Computed values

Calculations on CeHf$_{3}$O$_{8}$ (#2) with r2SCAN shifted to the HSE06 gap yield a refractive index at 589 nm (at 28° from b) of 2.14, a refractive index at 589 nm (at 52° from a) of 2.19 and a refractive index at 589 nm (at 44° from c) of 2.21.
With r2SCAN shifted to the HSE06 gap+SOC, we obtain for BiBrCl$_{4}$ (#15) a refractive index at 589 nm (along b) of 2.00, a refractive index at 589 nm (at 43° from a) of 2.00 and a refractive index at 589 nm (at 46° from c) of 2.56.
With r2SCAN shifted to the HSE06 gap, we obtain for YAuSe$_{2}$ (#46) a refractive index at 589 nm (along a) of 4.35, a refractive index at 589 nm (along b) of 4.40 and a refractive index at 589 nm (along c) of 3.48.
With r2SCAN shifted to the HSE06 gap, we obtain for RbSr$_{2}$SbO$_{5}$ (#71) a refractive index at 589 nm (along a) of 1.82, a refractive index at 589 nm (along b) of 1.81 and a refractive index at 589 nm (along c) of 1.85.
With r2SCAN shifted to the HSE06 gap, we obtain for Tl$_{2}$OsCl$_{2}$F$_{4}$ (#12) a refractive index at 589 nm (at 64° from c) of 1.70, a refractive index at 589 nm (at 40° from a) of 1.83 and a refractive index at 589 nm (at 43° from b) of 1.89.
With r2SCAN shifted to the HSE06 gap+SOC, we obtain for BaCaPa$_{2}$O$_{7}$ (#119) a refractive index at 589 nm (across c) of 1.92 and a refractive index at 589 nm (along c) of 1.96.
Calculations on RbNaMg$_{2}$P$_{2}$ (#99) with r2SCAN+rVV10 shifted to the HSE06 gap yield a refractive index at 589 nm (across c) of 2.86 and a refractive index at 589 nm (along c) of 2.82.
With r2SCAN+U shifted to the HSE06 gap, we obtain for Ta$_{3}$V(PO$_{4}$)$_{6}$ (#1) a refractive index at 589 nm (at 45° from c) of 1.72, a refractive index at 589 nm (at 32° from b) of 1.73 and a refractive index at 589 nm (at 3° from a) of 1.74.
Calculations on C$_{11}$H$_{7}$Cl$_{3}$N$_{2}$O (#2) with r2SCAN+rVV10 shifted to the HSE06 gap yield a refractive index at 589 nm (at 41° from c) of 1.54, a refractive index at 589 nm (at 40° from b) of 1.96 and a refractive index at 589 nm (at 41° from a) of 2.01.
With r2SCAN+U shifted to the HSE06 gap, we obtain for Ba$_{3}$MnO$_{5}$ (#140) a refractive index at 589 nm (across c) of 2.05 and a refractive index at 589 nm (along c) of 2.11.
Calculations on ordered Ga$_{0.2}$Al$_{0.8}$P (#44) with r2SCAN shifted to the HSE06 gap yield a refractive index at 589 nm (along a) of 2.95, a refractive index at 589 nm (along b) of 2.94 and a refractive index at 589 nm (along c) of 2.94.
With r2SCAN+rVV10 shifted to the HSE06 gap, we obtain for NaMgSbS$_{3}$ (#11) a refractive index at 589 nm (at 30° from a) of 3.16, a refractive index at 589 nm (along b) of 3.35 and a refractive index at 589 nm (at 31° from c) of 3.47.
With r2SCAN shifted to the HSE06 gap, we obtain for Sr$_{4}$F$_{9}$ (#139) a refractive index at 589 nm (across c) of 2.10 and a refractive index at 589 nm (along c) of 1.97.
With r2SCAN shifted to the HSE06 gap, we obtain for BiInO4 (P2/c) a refractive index at 589 nm (at 37° from a) of 2.27, a refractive index at 589 nm (along b) of 2.54 and a refractive index at 589 nm (at 39° from c) of 2.54.
With r2SCAN+rVV10 shifted to the HSE06 gap, we obtain for Cs$_{4}$HfTe$_{4}$ (#121) a refractive index at 589 nm (across c) of 2.23 and a refractive index at 589 nm (along c) of 2.24.
With r2SCAN shifted to the HSE06 gap, we obtain for KGa(CO3)2 (R-3) a refractive index at 589 nm (across c) of 1.69 and a refractive index at 589 nm (along c) of 1.51.
Calculations on Rb$_{2}$LiCu$_{3}$F$_{12}$ (#166) with r2SCAN shifted to the HSE06 gap yield a refractive index at 589 nm (across c) of 1.85 and a refractive index at 589 nm (along c) of 1.75.
With r2SCAN+U shifted to the HSE06 gap, we obtain for Sr$_{3}$CaMn$_{2}$Ti$_{2}$O$_{12}$ (#35) a refractive index at 589 nm (along a) of 2.56, a refractive index at 589 nm (along b) of 2.57 and a refractive index at 589 nm (along c) of 2.56.
Calculations on Cs2TeI2Br4 (I4/mmm) with r2SCAN+rVV10 shifted to the HSE06 gap yield a refractive index at 589 nm (across c) of 2.48 and a refractive index at 589 nm (along c) of 3.04.
With r2SCAN+rVV10 shifted to the HSE06 gap, we obtain for ZnAu2Br4 (I-42m) a refractive index at 589 nm (across c) of 2.34 and a refractive index at 589 nm (along c) of 2.35.
With r2SCAN+rVV10 shifted to the HSE06 gap, we obtain for C2H10CdCl4N2 (P21/c) a refractive index at 589 nm (at 34° from a) of 1.72, a refractive index at 589 nm (along b) of 1.74 and a refractive index at 589 nm (at 32° from c) of 1.74.
Calculations on Ca2SnO4 (Pccn) with r2SCAN shifted to the HSE06 gap yield a refractive index at 589 nm (along a) of 1.87, a refractive index at 589 nm (along b) of 1.88 and a refractive index at 589 nm (along c) of 1.89.
With r2SCAN shifted to the HSE06 gap, we obtain for AuInS2 (R-3m) a refractive index at 589 nm (across c) of 2.65 and a refractive index at 589 nm (along c) of 3.00.
With r2SCAN+rVV10 shifted to the HSE06 gap, we obtain for Na$_{3}$Pu$_{2}$SbTe$_{6}$ (#12) a refractive index at 589 nm (perpendicular to the ab plane) of 2.87, a refractive index at 589 nm (along a) of 3.49 and a refractive index at 589 nm (along b) of 3.54.